Within DFT-HSE06, orthorhombic ZnAlBO4 (Pnma) is found to have a unit-cell volume of 246.1 Å³ and a number of formula units Z of 4.
Within DFT-r2SCAN, Cu7S6 (R-3m) is found to have a unit-cell volume (hexagonal axes, 39 atoms) of 623.2 Å³.
rhombohedral CsPbF3 (cesium lead fluoride) (R-3) was studied in DFT-HSE06, where its unit-cell volume (hexagonal axes, 30 atoms) equals 751.8 Å³.
Ni3Ti-type HfPd3 was studied in vdW-DF3-opt2, where its unit-cell volume (16 atoms) equals 251.8 Å³.
Within DFT-PBE, hexagonal WSe3 (tungsten selenide) (P6/mmm) is found to have a unit-cell volume (12 atoms) of 393.9 Å³.
Within PET-OMAD-S (machine-learned potential), trigonal TaW2N3 (tantalum tungsten nitride) (P31m) is found to have a unit-cell volume (Z = 2) of 143.5 Å³.
alpha-SnO was studied in rev-vdW-DF2, where its unit-cell volume equals 71.67 Å³, its number of atoms in the cell equals 4 and its volume per atom equals 17.92 Å³.
TaNbC2 (P-3m1) was studied in DFT-PBEsol, where its unit-cell volume equals 131.8 Å³ and its number of formula units Z equals 3.
Within MEAM (force field), monoclinic Pd-Ni compound PdNi5 (C2/m) is found to have a unit-cell volume (Z = 2) of 140.4 Å³ and a volume per atom of 11.70 Å³.
Within PET-OMat-S (machine-learned potential), tetragonal Ti-Ni-Al compound Ti2NiAl (I4/mmm) is found to have a unit-cell volume (Z = 4) of 235.3 Å³.
hexagonal MgZnO2 (magnesium zinc oxide) (P-6m2) was studied in MACE-MPA-0+D3(BJ) (machine-learned potential), where its unit-cell volume (4 atoms) equals 45.10 Å³.
Within PET-OMAD-S (machine-learned potential), cubic Sc4NiPd3Sb4 (scandium nickel palladium antimonide) (P-43m) is found to have a unit-cell volume of 242.2 Å³ and a number of atoms in the cell of 12.
Within PET-OMAD-S (machine-learned potential), monoclinic K2Sb4S7 (C2/c) is found to have a unit-cell volume (Z = 4) of 1375 Å³.
Within DFT-PBEsol, monoclinic Sb2SiO5 (C2/c) is found to have a unit-cell volume (64 atoms) of 1085 Å³ and a volume per atom of 16.96 Å³.
Within DFT-r2SCAN, orthorhombic La2ZrO5 (lanthanum zirconium oxide) (Pnma) is found to have a unit-cell volume of 501.4 Å³ and a number of atoms in the cell of 32.
Within optB88-vdW, orthorhombic Al3NAs2 (Imm2) is found to have a unit-cell volume of 222.9 Å³ and a number of atoms in the cell of 12.
Within DFT-PBE, Nb6V3Ni3C2 (Imm2) is found to have a unit-cell volume (Z = 4) of 777.3 Å³.
monoclinic Sr5MoN5 (strontium molybdenum nitride) (C2/m) was studied in r²SCAN+rVV10, where its unit-cell volume (44 atoms) equals 979.0 Å³.
Within MACE-MPA-0 (machine-learned potential), tetragonal Sc-Zr-Ru-Co compound ScZrRuCo (P4mm) is found to have a unit-cell volume (Z = 1) of 66.10 Å³.
In4PAs3 (Cm) was studied in GFN1-xTB (tight binding), where its unit-cell volume equals 442.6 Å³ and its number of formula units Z equals 2.
tetragonal TaVC2 (tantalum vanadium carbide) (P4/mmm) was studied in PET-OMAD-S (machine-learned potential), where its unit-cell volume equals 39.96 Å³, its number of formula units Z equals 1 and its volume per atom equals 9.990 Å³.
LiIn3 (Pm-3m) was studied in DFT (LDA), where its unit-cell volume (4 atoms) equals 86.07 Å³.
cubic Sc-Ir-Cd compound ScIr2Cd (Fm-3m) was studied in PET-MAD-S 1.6 (machine-learned potential), where its unit-cell volume equals 264.2 Å³ and its number of formula units Z equals 4.
Within DFT-PBEsol, monoclinic MgCdHgZnO4 (Cm) is found to have a unit-cell volume of 224.3 Å³, a number of formula units Z of 2 and a volume per atom of 14.02 Å³.